First-principles data

Formula  Symmetry  Method  Volume [Å³ per atom]
Th₂SbTe  P4/mmm  r2SCAN meta-GGA  28.8